Computed values

Task: estimate the r2SCAN result for Mg6SeS5 in C2/m.
Answer: density 2.95 g/cm³, energy above competing phases 9 meV/atom and cohesive energy 3.93 eV/atom

Q: What does HSE06+SOC give for ZnCdSe (Zn fraction 0.8125)/MgS, (001) orientation, at the in-plane lattice constant of GaAs?
A: The electron barrier from the first layer into the second is 0.798 eV, the hole barrier from the first layer into the second is 1.669 eV, the calculated first layer's gap is 2.067 eV and the calculated second layer's gap is 4.534 eV.

Q: What does PET-OMat-S+D3(BJ) (machine-learned potential) give for Be2Si2P3As in P1 (P1 order with 58% unlike pairs)?
A: The volume is 16.8 Å³ per atom.

Q: What does LAK give for RuIrCo in P3m1?
A: The density of states within about 0.2 eV of the Fermi level is 0.799 states/eV per atom, the spin polarisation near the Fermi level is -3.31 % and the largest spin moment on one atom is 2.219 μB.

Task: estimate the evGW0@r²SCAN result for CuPt-ordered GaAlAs2 (+0.75% biaxial strain in the (0001) plane).
Answer: calculated smallest direct gap 1.821 eV

Q: What does r2SCAN give for YBi3O6 in R-3?
A: The r2SCAN gap without the coupling is 2.84 eV.

Task: estimate the r²SCAN with HSE06 band edges result for Mg vacancy in Mg3SeS2 in Immm (site 2a at 0 0 0) (remark: further charges may be stable).
Answer: transition level above valence band (-1/-2) 0.90 eV and transition level below conduction band (-1/-2) 2.32 eV

Task: estimate the r²SCAN+rVV10 result for ThGeTe in I4/mmm.
Answer: band centre from the Fermi level (filled shells, Ge 4p) -2.16 eV, electrons per atom (filled shells, Te 5s) 1.6, band centre from the Fermi level (filled shells, Te 5s) -11.45 eV, electrons per atom (filled shells, Te 5p) 4.3 and band centre from the Fermi level (filled shells, Te 5p) -3.17 eV